First-principles data

* nickel silicide Ni4Si (space group I4/m): r2SCAN meta-GGA elastic tensor component C16 -54.0 GPa
* cobalt vanadium selenide CoVSe4 (space group Cm): r2SCAN+rVV10 elastic tensor component C44 41.9 GPa, elastic tensor component C55 17.8 GPa, elastic tensor component C66 27.5 GPa, elastic tensor component C15 -3.9 GPa, elastic tensor component C25 -8.7 GPa, elastic tensor component C35 -33.3 GPa
* Nb-Pd-Au compound Nb2Pd4Au3 (space group C2/m): r2SCAN meta-GGA elastic tensor component C46 -2.9 GPa
* Ti-Fe-Pd compound Ti6FePd (space group C2/m): r2SCAN meta-GGA elastic tensor component C44 69.7 GPa, elastic tensor component C55 52.4 GPa, elastic tensor component C66 58.9 GPa, elastic tensor component C15 1.0 GPa, elastic tensor component C25 -22.8 GPa, elastic tensor component C35 12.9 GPa
* copper scandium oxide Cu5Sc5O13 (space group P1): r2SCAN meta-GGA elastic tensor component C24 -28.2 GPa, elastic tensor component C25 3.3 GPa, elastic tensor component C26 -4.2 GPa, elastic tensor component C34 1.9 GPa, elastic tensor component C35 6.7 GPa, elastic tensor component C36 -9.3 GPa
* LaMn2GeN (space group Cmcm): r2SCAN meta-GGA elastic tensor component C11 179 GPa, elastic tensor component C12 47.5 GPa, elastic tensor component C13 73.3 GPa, elastic tensor component C22 182 GPa, elastic tensor component C23 43.2 GPa, elastic tensor component C33 177 GPa
* Ca2SbAs2 (space group P4/mbm): r2SCAN+rVV10 elastic tensor component C11 79.0 GPa, elastic tensor component C12 62.7 GPa, elastic tensor component C13 29.7 GPa, elastic tensor component C33 103 GPa, elastic tensor component C44 19.6 GPa, elastic tensor component C66 48.8 GPa
* C26H24CoN2O12 (space group P-1): r2SCAN+rVV10 elastic tensor component C24 13.1 GPa, elastic tensor component C25 -2.9 GPa, elastic tensor component C26 2.8 GPa, elastic tensor component C34 10.8 GPa, elastic tensor component C35 -6.6 GPa, elastic tensor component C36 2.5 GPa
* ordered Sr1.5Ca0.5MnO4 (space group P4mm): r2SCAN+U elastic tensor component C11 276 GPa, elastic tensor component C12 76.7 GPa, elastic tensor component C13 78.5 GPa, elastic tensor component C33 258 GPa, elastic tensor component C44 74.2 GPa, elastic tensor component C66 98.9 GPa
* Ca2GeS4 (space group Fddd): r2SCAN+rVV10 elastic tensor component C11 79.0 GPa, elastic tensor component C12 29.6 GPa, elastic tensor component C13 40.4 GPa, elastic tensor component C22 87.6 GPa, elastic tensor component C23 29.4 GPa, elastic tensor component C33 100 GPa
* Fe-Pt compound Fe5Pt (space group Cmmm): r2SCAN meta-GGA elastic tensor component C11 318 GPa, elastic tensor component C12 164 GPa, elastic tensor component C13 101 GPa, elastic tensor component C22 263 GPa, elastic tensor component C23 161 GPa, elastic tensor component C33 326 GPa
* GdZnPO (space group R-3m): r2SCAN meta-GGA elastic tensor component C11 199 GPa, elastic tensor component C12 74.3 GPa, elastic tensor component C13 55.7 GPa, elastic tensor component C33 189 GPa, elastic tensor component C44 53.7 GPa, elastic tensor component C14 -2.7 GPa
* Y-Co-Sn compound YCoSn (space group Pnma): r2SCAN meta-GGA elastic tensor component C44 61.1 GPa, elastic tensor component C55 54.9 GPa, elastic tensor component C66 55.9 GPa
* Sr2Pt6BAs (space group I4mm): r2SCAN meta-GGA elastic tensor component C11 196 GPa, elastic tensor component C12 87.5 GPa, elastic tensor component C13 104 GPa, elastic tensor component C33 218 GPa, elastic tensor component C44 49.6 GPa, elastic tensor component C66 40.8 GPa
* Zn2As2O7 (space group C2/m): r2SCAN meta-GGA elastic tensor component C11 164 GPa, elastic tensor component C12 89.1 GPa, elastic tensor component C13 99.2 GPa, elastic tensor component C22 183 GPa, elastic tensor component C23 118 GPa, elastic tensor component C33 221 GPa
* TaAsTe (space group Immm): r2SCAN meta-GGA elastic tensor component C44 54.5 GPa, elastic tensor component C55 88.5 GPa, elastic tensor component C66 60.1 GPa